Computed values

junction between potassium tantalate and Ag$_{0.5}$K$_{0.5}$TaO$_{3}$, pseudomorphic on SrTiO$_{3}$(001)
functional: a dielectric-dependent hybrid with spin–orbit coupling
remark: this method failed a lab check: barrier for electrons
conduction band offset (second layer relative to the first layer): 0.107 eV